DFT results

N32 Y20 Zr9 (space group R32, rhombohedral) / hybrid DFT (HSE06) / net moment: 0.00 μB/formula unit
sodium tantalum oxide (NaTaO3) (space group Cmcm, orthorhombic) / r2SCAN+rVV10 / net moment: 0.00 μB/formula unit
Sr2CoMnO5 (space group P4/mmm) / LDA+U / net moment: 6.71 μB/formula unit
La3Cu3Bi4 (space group I-43d) / DFT-PBE / net moment: 0.00 μB/formula unit
Ir1 O6 Pt1 Sn1 (space group Cm, monoclinic) / r2SCAN+D3(BJ) (remark: another spin order may be lower) / net moment: 1.00 μB/formula unit
TaCo3 (space group P63/mmc) / DFT (r2SCAN) / net moment: 0.00 μB/formula unit
Ba2 Nb4 O18 Ti3 (space group P2_1/c, monoclinic) / DFT (r2SCAN) / net moment: 0.00 μB/formula unit
TaO(PO4) (space group Imm2) / DFT (r2SCAN) / net moment: 0.00 μB/formula unit